monoclinic Ca4BiO(BO3)3 in Cm, no. 8 by DD-r2SCANH with spin-orbit coupling -> excess of the least direct gap over the band gap by DD-r2SCANH 0.68 eV
monoclinic Na2AgSbS3 in Cm, no. 8 by DD-r2SCANH with spin-orbit coupling -> excess of the least direct gap over the band gap by DD-r2SCANH 0.00 eV
Li2HfN2 in P-3m1 by DD-r2SCANH with spin-orbit coupling -> excess of the least direct gap over the band gap by DD-r2SCANH 0.88 eV
NaAgCl4 in P21/c by DD-r2SCANH with spin-orbit coupling -> excess of the least direct gap over the band gap by DD-r2SCANH 0.00 eV
rhombohedral Be4OI6 in R3, no. 146 by DD-r2SCANH with spin-orbit coupling -> excess of the least direct gap over the band gap by DD-r2SCANH 0.00 eV
orthorhombic Cs2SrBr2Cl2 in I212121, no. 24 by DD-r2SCANH with spin-orbit coupling -> excess of the least direct gap over the band gap by DD-r2SCANH 0.00 eV
cubic Rb2NaBiBr6 in Fm-3m, no. 225 by DD-r2SCANH with spin-orbit coupling -> excess of the least direct gap over the band gap by DD-r2SCANH 0.32 eV
tetragonal NaCuO in I4/mmm, no. 139 by DD-r2SCANH with spin-orbit coupling -> excess of the least direct gap over the band gap by DD-r2SCANH 0.18 eV
cubic NaBaAlH6 in F-43m, no. 216 by DD-r2SCANH with spin-orbit coupling -> excess of the least direct gap over the band gap by DD-r2SCANH 0.16 eV
orthorhombic KAuTe in Pmma, no. 51 by DD-r2SCANH with spin-orbit coupling -> excess of the least direct gap over the band gap by DD-r2SCANH 0.03 eV
tetragonal Sr4H4I3Br in P4mm, no. 99 by DD-r2SCANH with spin-orbit coupling -> excess of the least direct gap over the band gap by DD-r2SCANH 0.00 eV
Y4SnGe3O14 in R-3m by DD-r2SCANH with spin-orbit coupling -> excess of the least direct gap over the band gap by DD-r2SCANH 0.08 eV